DFT results

## yttrium magnesium vanadium oxide Y2MgVO6 (P21/c, monoclinic), (010) facet, terminated by 2 O, with Y beneath
r²SCAN+U results
on-site magnetic moment μ of the outermost V atoms: 0.72 Bohr magnetons